First-principles data

OsW₂N (P6̄m2, hexagonal) by r²SCAN, with independent particles -> extinction coefficient k of the film at 365 nm 3.26, refractive index n of the film at 365 nm 3.12
IrRhPtNiO₆ (R3, rhombohedral) by r²SCAN+U with the gap of HSE06, with independent particles -> extinction coefficient k of the film at 365 nm 2.12, refractive index n of the film at 365 nm 3.17
rock-salt lanthanum monoselenide (Fm3̄m, cubic) by r²SCAN, with independent particles -> extinction coefficient k of the film at 365 nm 0.33, refractive index n of the film at 365 nm 1.82
Mn₃Ta₅ (P4̄m2, tetragonal) by r²SCAN, with independent particles -> extinction coefficient k of the film at 365 nm 2.95, refractive index n of the film at 365 nm 2.43
PdSbSe (P2₁3, cubic) by r²SCAN, with independent particles -> extinction coefficient k of the film at 365 nm 3.09, refractive index n of the film at 365 nm 2.31
CoFe₆Ge (R3̄m, rhombohedral) by r²SCAN, with independent particles -> extinction coefficient k of the film at 365 nm 2.78, refractive index n of the film at 365 nm 2.65